Computed values

band alignment in G0W0 (on r²SCAN's bands) gives the (110) surface of tetragonal TlInTe2 in I4/mcm (remark: about 1.0 eV more on a face of like energy) a surface G₀W₀ ionization energy (IE) of the lowest-energy facet of 5.02 eV and a depth of the G0W0 quasiparticle conduction band edge below the vacuum level of 3.84 eV.